First-principles data

formula & symmetry & case & functional & remark & result \\
\hline
orthorhombic ordered ZnSe0.75Te0.25 & No. 25 & - & r2SCAN & without LO-TO splitting & highest optical phonon frequency at Γ 220 1/cm \\
Sr2Ru0.733Rh0.267O4 & No. 139 & chemically disordered alloy & r2SCAN & - & heat of formation -2.33 eV per atom \\
tetragonal Ra2LuO3Cl & No. 129 & - & r2SCAN & - & electron effective mass in the ab plane 0.50 m_e; me* along c 2.1 m_e \\
Heusler Ir2MnGa & - & (110) face, top layer Ir2MnGa, then Ir2MnGa & r2SCAN & - & displacement of surface gallium atoms away from the middle of the slab 0.12 Å; displacement of surface iridium atoms away from the middle of the slab -0.14 Å; displacement of surface manganese atoms away from the middle of the slab 0.14 Å \\
monoclinic BiMnSe3 & No. 11 & - & PBEsol & - & wavenumber of the lowest-lying optical phonon at the Brillouin zone centre (negative if imaginary) 24.80 1/cm \\
orthorhombic BaMg2Se3 & No. 71 & calculated at 600 K & r2SCAN+rVV10 & - & cubic force at classical thermal amplitudes (% of harmonic) 29; percent of heat-carrying phonon scattering due to four-phonon processes 23; tunnelling contribution as a percentage of thermal conductivity 17 \\
C16H28Cl6MnN4 & P-1 & - & r2SCAN+rVV10 & - & slope of Eg versus pressure -53.7 meV/GPa; calculated hydrostatic deformation potential of the gap (dE_g/dlnV) 1.03 eV; calculated logarithmic volume derivative of the minimum direct bandgap 0.95 eV; fractional change in magnetic moment per fractional change in volume 0.00; bulk modulus (K) 19.2 GPa \\
double perovskite La2NiRuO6 & - & - & r2SCAN & - & energy above the convex hull 0.0 meV per atom; crystal binding energy relative to isolated atoms 6.10 eV per atom; volumetric mass density 7.23 g cm⁻³ \\
rhombohedral BaPdZn2 & No. 166 & - & OFR2 & doubtful: it includes the strain energy of another functional's geometry & heat of formation -0.43 eV per atom \\
BaAg2SiSe2S2 & Fmm2 & - & r2SCAN & - & electron effective mass m* 0.21 m_e \\
tetragonal Co4NiGa5 & No. 123 & - & r2SCAN & - & electronic density of states at the Fermi level N(EF) 0.34 per eV per atom \\
triclinic Mg2Ti3O8 & No. 2 & - & PBE0, of the electrons alone, at long wavelengths & - & optical birefringence 0.359; refr. index 2.068 \\
hexagonal barium platinate & No. 185 & - & r2SCAN shifted to the HSE06 gap & - & n∞ 2.18; clamped-ion dielectric permittivity ε(∞) 4.76; real part of the complex refractive index at 589 nm 2.25; static electronic birefringence 0.285; birefringence (λ = 589 nm) 0.316; Abbe's number 24 \\
tetragonal Sr3Ag2 & No. 127 & - & r2SCAN & - & visible light transmittance of a 10 nm film 46 %; width of the hyperbolic region 0.00 eV; mean interband ε″ (800–2500 nm) 38 \\
Cd(0001) on top of YOF(0001) & - & - & r2SCAN+rVV10 & - & shortest interatomic distance across the interface 2.85 Å; interface dipole barrier 0.416 eV \\
orthorhombic WMnCo2 & No. 63 & ISPIN = 1 & r2SCAN & - & heat of formation 0.32 eV per atom \\
orthorhombic TiMnCoPt & No. 47 & - & r2SCAN & - & Ti-site μ_spin magnitude (incl. SOC) 0.69 Bohr magnetons; Mn-site μ_spin magnitude (incl. SOC) 3.55 Bohr magnetons; Co-site μ_spin magnitude (incl. SOC) 1.55 Bohr magnetons; total spin mag. moment incl. SO coupling 4.16 μB per formula unit \\
monoclinic Ca2NbN3 & No. 15 & - & r2SCAN & - & average Bader charge of Ca 1.45 e; average Bader charge of Nb 2.30 e; average Bader charge of N -1.73 e \\
orthorhombic LaMg2Pt & No. 63 & - & r2SCAN & - & number of electrons in occupied 5d states per La atom 2.6; centre of gravity of the occupied La 5d states with respect to the Fermi energy -2.08 eV; number of electrons in occupied 4f states per La atom 0.2; centre of gravity of the occupied La 4f states with respect to the Fermi energy -1.74 eV; number of electrons in occupied 5d states per Pt atom 9.2; centre of gravity of the occupied Pt 5d states with respect to the Fermi energy -3.48 eV \\
hexagonal EuAgAs & No. 194 & - & r2SCAN & - & CIE L* 72; a* value -2; CIELAB b* -7; colour coordinate C* (CIELAB) 7 \\
ThCr2Si2-type ErFe2Ge2 & - & - & SevenNet-l3i5 (machine-learned potential) & - & average volume per atom 15.9 Å³ per atom \\
tetragonal LaAgBi2 & No. 129 & - & r2SCAN+rVV10 & - & heat of formation -0.70 eV per atom \\
tetragonal ordered Ta0.5Nb2.5Ru & No. 139 & - & PBEsol & - & wavenumber of the lowest-lying optical phonon at the Brillouin zone centre (negative if imaginary) 112.7 1/cm \\
Ag4AuIn & Cmmm & - & r2SCAN & - & elastic tensor component C11 124 GPa; elastic tensor component C12 88.8 GPa; elastic tensor component C13 99.0 GPa; elastic tensor component C22 118 GPa; elastic tensor component C23 92.2 GPa; elastic tensor component C33 125 GPa \\
MgMnP & P4/nmm & - & r2SCAN & - & unscreened plasma energy of the conduction electrons 1.75 eV; ħω of the lowest plasmon 17.90 eV; solar absorptance of an opaque sample 58 %; visible light transmittance of a 10 nm film 34 %; mean interband ε″ (800–2500 nm) 13 \\
trigonal CeCr(PO4)2 & No. 147 & - & r2SCAN+U shifted to the HSE06 gap & - & index of refraction at 589 nm for light polarized perpendicular to the c-axis 1.76; index of refraction for c-polarized light (589 nm) 1.78 \\
hexagonal LaMgCo & No. 189 & - & r2SCAN & - & shortest Mg–Co bond length 2.71 Å; shortest La–Co bond length 3.08 Å \\
Pt3V2S8 & Pbam & - & r2SCAN shifted to the HSE06 gap & - & a-axis refractive index at 589 nm 3.89; index of refraction along b at a wavelength of 589 nm 3.64; index of refraction for c-polarized light (589 nm) 4.04 \\
NiMo6Te8 & P1 & - & r2SCAN & - & mean Bader atomic volume of nickel 14.0 Å³; mean Bader atomic volume of molybdenum 15.3 Å³; mean Bader atomic volume of tellurium 33.1 Å³ \\
alpha-UH2O4 & - & under biaxial strain of +3% in the (100) plane & TASK & - & calculated band gap 2.58 eV \\
tetragonal W3NiIr4 & No. 139 & - & r2SCAN & - & imaginary dielectric function ε2 (interband only) at 3 eV 27; imaginary dielectric function ε2 (interband only) at 5 eV 13 \\
chekhovichite (Bi2Te2O5(TeO3)2) & - & F atom occupying an O lattice site (F_O), 4e site, x = 0.06, y = 0.65, z = 0.34, in the growth limit that most favours the defect & r2SCAN with HSE06 band edges & - & formation energy in the +1 charge state with the Fermi level at the valence band maximum -1.82 eV; formation energy in the -1 charge state with the Fermi level at the valence band maximum 3.58 eV \\